Calculated properties

Ca3BiRu4O14 (R-3m, No. 166); r2SCAN; electric field gradient V_zz at Ca -7.32 ×10²¹ V/m²; electric field gradient asymmetry η at the calcium nucleus 0.09; magnitude of e²qQ/h at the Ca site 7.22 MHz; highest ν_NQR(Ca) 1.55 MHz; electric field gradient V_zz at Bi -46.4 ×10²¹ V/m²; electric field gradient asymmetry η at the bismuth nucleus 0.05
Sc4AuCSb (Cmcm); r2SCAN; electric field gradient V_zz at C 0.60 ×10²¹ V/m²; electric field gradient asymmetry η at the carbon nucleus 0.45; electric field gradient V_zz at Sb -8.36 ×10²¹ V/m²; electric field gradient asymmetry η at the antimony nucleus 0.03; magnitude of e²qQ/h at the Sb site 110 MHz; highest ν_NQR(Sb) 32.9 MHz
LaRuZn2 (Pnma); r2SCAN; electric field gradient V_zz at La 5.78 ×10²¹ V/m²; electric field gradient asymmetry η at the lanthanum nucleus 0.99; magnitude of e²qQ/h at the La site 28.8 MHz; highest ν_NQR(La) 5.51 MHz; electric field gradient V_zz at Ru 17.1 ×10²¹ V/m²; electric field gradient asymmetry η at the ruthenium nucleus 0.26
Rb3YAc2S6 (C2/m, No. 12); r2SCAN+rVV10; electric field gradient V_zz at Y 1.46 ×10²¹ V/m²; electric field gradient asymmetry η at the yttrium nucleus 0.04; electric field gradient V_zz at Ac 17.3 ×10²¹ V/m²; electric field gradient asymmetry η at the actinium nucleus 0.00
Sr4AlRuO8 (Cmmm, No. 65); r2SCAN; electric field gradient V_zz at Al -2.05 ×10²¹ V/m²; electric field gradient asymmetry η at the aluminum nucleus 0.00; magnitude of e²qQ/h at the Al site 7.27 MHz; highest ν_NQR(Al) 2.18 MHz; electric field gradient V_zz at Ru 1.73 ×10²¹ V/m²; electric field gradient asymmetry η at the ruthenium nucleus 0.04
YMgSe2 (R3m); r2SCAN; electric field gradient V_zz at Y -0.15 ×10²¹ V/m²; electric field gradient asymmetry η at the yttrium nucleus 0.00; electric field gradient V_zz at Mg -0.18 ×10²¹ V/m²; electric field gradient asymmetry η at the magnesium nucleus 0.00; magnitude of e²qQ/h at the Mg site 0.851 MHz; highest ν_NQR(Mg) 0.255 MHz
C18H11IN2O (P-1, No. 2); r2SCAN+rVV10; electric field gradient V_zz at O -17.0 ×10²¹ V/m²; electric field gradient asymmetry η at the oxygen nucleus 0.02; magnitude of e²qQ/h at the O site 10.5 MHz; highest ν_NQR(O) 3.16 MHz; electric field gradient V_zz at I 109 ×10²¹ V/m²; electric field gradient asymmetry η at the iodine nucleus 0.07
ordered PbSe0.2S0.8 (C2/m, No. 12); r2SCAN+rVV10; electric field gradient V_zz at Se -1.67 ×10²¹ V/m²; electric field gradient asymmetry η at the selenium nucleus 0.72